Calculated properties

Q: What does r2SCAN give for ordered Hg0.25Zn0.75S0.75Te0.25 [R3m] (+0.8% uniaxial strain along [1-100])?
A: The lowest zone-center optical phonon frequency (negative if imaginary) is 10.83 cm⁻¹.

Task: estimate the PBEsol result for BaB2HfO6 [R-3].
Answer: lowest zone-center optical phonon frequency (negative if imaginary) 72.60 cm⁻¹, ε∞ (isotropic average) 3.448, mean long-wavelength refractive index 1.857 and optical anisotropy Δn (ne − no) -0.149

Task: estimate the r2SCAN result for CaPd2AsP3 [Imm2] (+1.2% biaxial strain in the (001) plane).
Answer: lowest zone-center optical phonon frequency (negative if imaginary) 41.65 cm⁻¹

Q: What does AM05 give for Ag2POF5 [Imm2]?
A: The lowest zone-center optical phonon frequency (negative if imaginary) is -36.94 cm⁻¹.